Simulation summary

r²SCAN gives LaVO₂(IO₃)₄·H₂O in P2₁ an electrons per atom (filled shells, H 1s) of 0.4, a band centre from the valence band top (filled shells, H 1s) of -6.81 eV, an electrons per atom (filled shells, I 5p) of 2.2, a band centre from the valence band top (filled shells, I 5p) of -4.85 eV, an electrons per atom (filled shells, O 2p) of 4.9 and a band centre from the valence band top (filled shells, O 2p) of -2.14 eV.